Calculated properties

compound  symmetry  case  functional  remark  result
cubic RbAu (110)/rock-salt KI (110) interface  -  -  r2SCAN+rVV10  -  work of separation 0.36 J/m²; shortest distance across 3.35 Å; interface dipole -0.49 eV
orthorhombic Lu2CaO4  Pnma  -  G0W0 from r2SCAN, before the exciton  -  theoretical band gap by G0W0, before the exciton 6.16 eV
triclinic KHSeO3  P-1  -  HSE06  -  electronic permittivity 2.64; refractive index 1.62; birefringence 0.068; reflectance below the gap 0.056; electronic polarisability 7.20 Å³ per formula unit
monoclinic NbZrSe4  P2/m  2D form, 1L  r2SCAN  doubtful: it includes the strain energy of another functional's geometry  energy of formation -1.20 eV per atom
spinel CdY2Se4  Fd-3m  -  r2SCAN+rVV10  -  bulk over shear modulus 3.20; longitudinal sound speed 4.10 km/s; transverse sound speed 1.92 km/s; mean sound speed 2.17 km/s; Debye temperature 211 K; minimum lattice thermal conductivity 0.47 W/(m K)
GaGeTe  R-3m  Ge vacancy  DD-RSH-CAM  -  transition level above valence band (0/-1) 0.03 eV; transition level below conduction band (0/-1) 0.97 eV; transition level above valence band (-1/-2) 0.10 eV; transition level below conduction band (-1/-2) 0.89 eV
monoclinic MoTa6  C2/m  -  r2SCAN  -  volume 17.7 Å³ per atom
Y4CSe3  I4/mmm  -  r2SCAN  -  shear modulus 55.8 GPa; Young's modulus 138 GPa; Poisson ratio 0.23; density 5.60 g/cm³; hydrostatic bulk modulus 85.4 GPa; universal anisotropy index 0.69
orthorhombic InAu4Pd3  Immm  -  r2SCAN  -  states at the Fermi level 0.37 per eV per atom
tetragonal W2Sr3N6  I4/mmm  (103) face, terminated by Sr over 2 N  r2SCAN  -  tensile surface stress averaged over directions 2.2 N/m
tetragonal Ta2NaKO6  P4/mmm  -  rSCAN  -  mean electron mass 0.42 electron masses
monoclinic C12H9ClN4Pt  C2/c  -  r2SCAN+rVV10 shifted to the HSE06 gap  -  onset of direct absorption at 1 per μm 3.56 eV; theoretical onset above band gap 0.04 eV; onset of direct absorption at 10 per μm 3.63 eV; direct absorption at 589 nm 0.00 per μm; efficiency of an ideal solar cell 0.5 μm thick by direct absorption 1.1 %